With DFT-r2SCAN, we obtain for Pr5GeSi2 (I4/mcm) a Pr 5d contribution to N(EF) in states per eV per Pr atom of 0.83, a Ge 4s contribution to N(EF) in states per eV per Ge atom of 0.020, a Ge 4p contribution to N(EF) in states per eV per Ge atom of 0.17 and a Si 3p contribution to N(EF) in states per eV per Si atom of 0.14.